rock-salt RbH by r²SCAN and r²SCAN+rVV10 -> ω<sub>LO</sub>,max 766 cm-1
Ba<sub>3</sub>Te<sub>2</sub>S [P-3m1] by r²SCAN and r²SCAN+rVV10 -> ω<sub>LO</sub>,max 216 cm-1
MnS2O6F2 [P-3] by r²SCAN+U+rVV10 and HSE06 -> ω<sub>LO</sub>,max 1343 cm-1
huntite-type YSc<sub>3</sub>(BO<sub>3</sub>)<sub>4</sub> by r2SCAN -> ω<sub>LO</sub>,max 1420 cm-1
SrSe<sub>2</sub>O<sub>5</sub> [P-1] by r2SCAN -> ω<sub>LO</sub>,max 908 cm-1
Sb<sub>2</sub>TeSe<sub>2</sub> [R-3m] by r²SCAN and r²SCAN+rVV10 -> ω<sub>LO</sub>,max 185 cm-1
Gd<sub>2</sub>OS<sub>2</sub> [P2<sub>1</sub>/c] by r²SCAN and HSE06 -> ω<sub>LO</sub>,max 480 cm-1
CsBrO<sub>3</sub> [R3m] by r2SCAN -> ω<sub>LO</sub>,max 832 cm-1
RbC<sub>2</sub>N<sub>7</sub>O<sub>6</sub> [P-1] by r2SCAN -> ω<sub>LO</sub>,max 1667 cm-1
Ti<sub>2</sub>Pt<sub>2</sub>AlSb (titanium platinum aluminum antimonide) [I-42d] by r2SCAN -> ω<sub>LO</sub>,max 338 cm-1
Pr<sub>3</sub>Si<sub>2</sub>O<sub>8</sub>Cl [C2/c] by r2SCAN -> ω<sub>LO</sub>,max 1036 cm-1
CoBr2 [P-3m1] by r²SCAN+U+rVV10 and HSE06 -> ω<sub>LO</sub>,max 224 cm-1
Ca<sub>2</sub>NI [P6<sub>3</sub>/mmc] by r2SCAN -> ω<sub>LO</sub>,max 468 cm-1
MgMnTi2O6 [R3] by r²SCAN+U and HSE06 -> ω<sub>LO</sub>,max 791 cm-1
RbAlF<sub>4</sub> (rubidium aluminum fluoride) [P4/mbm] by r2SCAN -> ω<sub>LO</sub>,max 777 cm-1
Tb<sub>3</sub>GaO<sub>6</sub> (terbium gallium oxide) [Cmc2<sub>1</sub>] by r2SCAN -> ω<sub>LO</sub>,max 683 cm-1